{"compound": "Y3NiIn3Si2", "space_group": "P-62m", "method": "r²SCAN", "colour CIELAB (L*)": 76, "colour CIELAB (a*)": -2, "colour CIELAB (b*)": -2, "colour CIELAB (C*)": 3}
{"compound": "monoclinic Ca2AgAl6", "space_group": "C2/m", "method": "r²SCAN", "colour CIELAB (L*)": 85, "colour CIELAB (a*)": 0.00, "colour CIELAB (b*)": 0.00, "colour CIELAB (C*)": 0.00}